DFT results

## W2S5 (Amm2, No. 38)
r2SCAN+rVV10 results
unit-cell volume: 560.3 Å³
number of atoms in the cell: 28